First-principles data

1. PbDy2O2 in I4/mmm, No. 139, (1 0 5) face: r2SCAN work function 3.45 eV